Calculated properties

delta-YH2 in Fm-3m
functional: DFT (LDA)
cell parameter a: 5.114 Å
lab value: a = 5.2 Å (fluorite)

Sc3GeS2 in P-3m1, Ta substituting for Sc (next to 6 S), 16.7% Ta
functional: DFT-r2SCAN
cell parameter a: 3.719 Å
cell length c: 9.211 Å
mean distance between the dopant and its 6 nearest neighbours: 2.556 Å
relative change in volume per atom: -2.754 %

full-Heusler Pd₂MnSn
functional: MS2
cell parameter a: 6.370 Å
lab value: a = 6.383 Å (L2_1)

Ge₄SiC in No. 156, pressure: 5 GPa
functional: DFT-r2SCAN
cell parameter a: 3.652 Å
cell length c: 9.142 Å
volumetric mass density: 5.200 g/cm3
mean nearest-neighbour distance: 2.184 Å
shortest Si nearest-neighbour distance: 2.167 Å
first-shell Si bond distance (max.): 2.342 Å

Ag₂Cu₂TiS₄ in No. 121
functional: DFT-PBEsol
cell parameter a: 5.455 Å
cell length c: 11.49 Å
volumetric mass density: 5.041 g/cm3
mean nearest-neighbour distance: 2.338 Å

ordered PtSSe₀.₅Te₀.₅ in No. 11, pressure: 1 GPa
functional: r2SCAN+D3(BJ)
cell parameter a: 5.123 Å
b-axis length: 3.718 Å
cell length c: 12.84 Å
volumetric mass density: 8.978 g/cm3
mean nearest-neighbour distance: 2.454 Å
shortest Te nearest-neighbour distance: 2.619 Å

Ta4CN in C2/m
functional: DFT-r2SCAN
cell parameter a: 11.16 Å
b-axis length: 3.099 Å
cell length c: 5.368 Å

Sc₂Fe₃CoSi₄ in No. 28
functional: DFT-PBE
cell parameter a: 5.013 Å
b-axis length: 7.018 Å
cell length c: 7.430 Å

SnSe₅ in No. 12
functional: HSE06+D3
cell parameter a: 12.82 Å
b-axis length: 3.768 Å
cell length c: 6.423 Å
volumetric mass density: 5.587 g/cm3
mean nearest-neighbour distance: 2.646 Å
cell angle beta (conventional cell): 100.2 degrees

CsK4CuO2Se in P4/mmm
functional: DFT-r2SCAN
cell parameter a: 5.303 Å
cell length c: 9.312 Å
volumetric mass density: 2.941 g/cm3
mean nearest-neighbour distance: 2.508 Å
shortest Cs nearest-neighbour distance: 2.876 Å
first-shell Cs bond distance (max.): 2.876 Å

hcp Re in P63/mmc
functional: DFT (LDA)
cell parameter a: 2.737 Å
cell length c: 4.417 Å
lab value: a = 2.76 Å (hexagonal)

Ba₂ZnAl in No. 44, -2.25% (100) biaxial strain
functional: DFT-r2SCAN
cell parameter a: 4.127 Å
b-axis length: 5.651 Å
cell length c: 10.87 Å
volumetric mass density: 4.810 g/cm3
mean nearest-neighbour distance: 3.005 Å